First-principles data

BaH6IrLi in F-43m / PET-MAD-S 1.6 (machine-learned potential) / average volume per atom: 13 Å3/atom